Calculated properties

- monoclinic Pb₂₉O₅₀ (space group C2/m): r2SCAN+rVV10 density 8.67 g/cm³, energy above competing phases 52 meV/atom, cohesive energy 3.98 eV/atom, states at Fermi level 0.05 per eV per atom